{"compound": "BiAs3O6", "space_group": "Pnma", "method": "r²SCAN+rVV10", "unit cell volume (40 atoms) [Å³]": 650.8, "volume per atom [Å³]": 16.27}
{"compound": "2H-LiNbSe2", "space_group": "P63/mmc", "method": "r²SCAN+rVV10", "unit-cell volume (Z = 2) [Å³]": 143.8}
{"compound": "Nb6BaS8", "space_group": "P-3", "method": "r²SCAN+rVV10", "unit cell volume (Z = 1) [Å³]": 274.6}
{"compound": "1T-TiLiSe2", "method": "LDA+U", "cell volume V (Z = 1) [Å³]": 70.27, "volume per atom [Å³]": 17.57}
{"compound": "WTa3Se8", "space_group": "Cmmm", "method": "PET-OMAD-S (machine-learned potential)", "volume of the unit cell (24 atoms) [Å³]": 529.9, "volume per atom [Å³]": 22.08}
{"compound": "AlSc2YN4", "space_group": "I4/mmm", "method": "PBEsol", "cell volume V (Z = 2) [Å³]": 182.8, "volume per atom [Å³]": 11.42}
{"compound": "ZrTa3Sn2", "space_group": "Fmm2", "method": "PET-OMAD-S (machine-learned potential)", "cell volume V (24 atoms) [Å³]": 476.1}
{"compound": "HfFe2Se4", "space_group": "C2/m", "method": "r²SCAN+rVV10", "unit cell volume (14 atoms) [Å³]": 287.0}
{"compound": "ScCrReB6", "space_group": "Pmma", "method": "PBE", "unit cell volume (18 atoms) [Å³]": 164.0}
{"compound": "InCu2Mg", "space_group": "Fm-3m", "method": "mBEEF", "unit cell volume (Z = 4) [Å³]": 248.3}
{"compound": "GaInS3", "space_group": "P61", "method": "PBEsol", "unit cell volume [Å³]": 699.8, "number of formula units Z": 6}
{"compound": "TmNaS2", "space_group": "R-3m", "method": "r²SCAN", "unit-cell volume (hexagonal axes) [Å³]": 264.8, "number of atoms in the cell": 12}